DFT results

With r2SCAN+rVV10, we obtain for the rhombohedral BaTiO3 (11-20)/cubic GeTe (100) interface a W_sep of 0.52 J/m2, a shortest nearest-neighbor distance across the interface of 1.95 angstrom and a potential step due to the interface dipole of -1.13 eV.
With DFT (r2SCAN), we obtain for AuTi5N4 (space group R-3m, No. 166) a colour parameter L* of 81, a CIELAB a* of 1, a CIELAB b* of 10 and a CIELAB chroma C* of 10.
With r2SCAN+rVV10 with HSE06 band edges, we obtain for wurtz-stannite Cu2MgSiSe4 (010) on α-SrTa2O6 (101) a band offset VBM(Cu2MgSiSe4) − VBM(SrTa2O6) of 1.95 eV and a band offset CBM(Cu2MgSiSe4) − CBM(SrTa2O6) of -0.74 eV.
Calculations on Cd3Cu3S2Se4 (space group P-3m1, No. 164) with hybrid DFT (HSE06) yield a cell volume per atom of 18.9 Å³/atom.
With r2SCAN+SOC, we obtain for positive charge carriers (holes) in double perovskite LiLa2TaO6 a 300 K Seebeck coefficient when doped to 1e+18 carriers per cubic centimeter of 782 μV K⁻¹, a 300 K Seebeck coefficient when doped to 1e+19 carriers per cubic centimeter of 584 μV K⁻¹, a 300 K Seebeck coefficient when doped to 1e+20 carriers per cubic centimeter of 385 μV K⁻¹ and a 300 K Seebeck coefficient when doped to 1e+21 carriers per cubic centimeter of 188 μV K⁻¹.
With DFT (r2SCAN), we obtain for PtGaSn (space group F-43m) a DOS at EF of 0.30 per eV per atom.
With DFT (r2SCAN), we obtain for Y2CoAl8 (space group P4/mmm, No. 123) a Fermi-level DOS projected onto Y 4d orbitals (per eV per Y atom) of 0.42, a Fermi-level DOS projected onto Co 3d orbitals (per eV per Co atom) of 0.52 and a Fermi-level DOS projected onto Al 3p orbitals (per eV per Al atom) of 0.19.
With r2SCAN, harmonic, we obtain for perovskite SrSnO3 (space group Pnma, No. 62) a softest optical mode frequency at the Γ point (r2SCAN, negative for an unstable mode) of 96 1/cm, a r2SCAN maximum zone-center phonon frequency without the nonanalytic correction of 751 1/cm, a lowest wavenumber of the cell-doubling phonons calculated with r2SCAN (negative if imaginary) of 70 1/cm, a softest unstable phonon frequency calculated with the r2SCAN functional (negative, or 0 if there is none) of 0 1/cm, an ω_max (r2SCAN) of 751 1/cm and an avg. phonon freq. (DFT, r2SCAN) of 311 1/cm.
Calculations on Er(SeO3)Cl (space group Pnma) with DFT (r2SCAN) yield a conduction-band effective mass along b of 1.7 m_e, a me* along a of 9.4 m_e and an electron effective mass along c of 10 m_e.
With r2SCAN with HSE06 band edges, we obtain for a Sr interstitial (Sr_i) in PbFCl-type SrClF (remark: further charges may be stable) a ZPL for capture of a valence-band hole (initial charge state +1) of 5.75 eV, a Franck–Condon relaxation energy on hole trapping by the +1 charge state of 0.96 eV, a ⟨ħω⟩ (h⁺ capture, initial q = +1) of 29 meV, a Huang–Rhys factor (lower bound) for hole capture in the +1 charge state of 33.3, a classical energy barrier for hole capture by multiphonon emission at charge +1 of 5.93 eV and an emission maximum assuming radiative hole capture by a center of charge +1 of 4.78 eV.
Calculations on Sr4Ru6O18F (space group I23, No. 197) with DFT (r2SCAN) yield a DOS at EF of 0.26 per eV per atom.
With DFT (r2SCAN), we obtain for BaInAl (space group C2/m, No. 12) an interband ε2 at 3 eV of 16 and an interband ε2 at 5 eV of 3.7.
Calculations on ZrSnTe (space group P4/nmm, No. 129) with HSE06+SOC yield an intrinsic Seebeck coefficient along the a axis at 600 K of 18 μV K⁻¹, an intrinsic Seebeck coefficient along the a axis at 900 K of 24 μV K⁻¹ and an intrinsic c-axis thermopower at 900 K of -19 μV K⁻¹.
With DFT (r2SCAN), we obtain for Hg2CdO2(SO4) (space group P-1, No. 2) a G-modulus of 17.4 GPa, a Young's modulus E of 47.9 GPa, a Poisson coefficient of 0.38, a calculated density of 7.21 g/cm3, an inverse volume compressibility of 56.1 GPa and a universal anisotropy factor AU of 3.3.
Calculations on VNi3 (space group P63/mmc, No. 194) (lattice parameters set to VCu3 values) with DFT-LDA yield a density of states within about 0.2 eV of the Fermi energy of 1.164 states/eV per atom and a largest on-site spin moment of 0.000 μ_B.
With hybrid DFT (HSE06), we obtain for Ca3Mn2O7 (space group I4/mmm) a high-frequency relative permittivity of 5.50, a RI of 2.34, a Δn of 0.047, a reflectance in the transparent region below the gap of 0.162 and an αe of 19.0 Å³ per formula unit.